Compound & Symmetry & Theory & Result \\
\hline
BaCuSb & P63/mmc & r²SCAN & cell volume V 175.4 Å³; number of atoms in the cell 6 \\
AgPdSnZr & F-43m & HSE06 & unit cell volume 297.7 Å³; number of atoms in the cell 16 \\
GeSn & Cm & PET-MAD-S 1.6 (machine-learned potential) & unit-cell volume 220.7 Å³; number of formula units Z 4 \\
BaCdGe2Mg & F222 & r²SCAN & volume of the conventional unit cell 496.1 Å³; number of formula units Z 4 \\
Br4Cu2KLi & I222 & PBEsol & volume of the conventional unit cell 428.8 Å³; number of atoms in the cell 16 \\
Cu2Pd5 & C2/m & PBEsol & unit cell volume 192.1 Å³; number of atoms in the cell 14; volume per atom 13.72 Å³ \\
Ge2Ho3Ni6 & Im-3m & PBE & unit cell volume (Z = 4) 686.0 Å³ \\
LaNi & Cmcm & PBEsol & unit cell volume 173.3 Å³; number of atoms in the cell 8 \\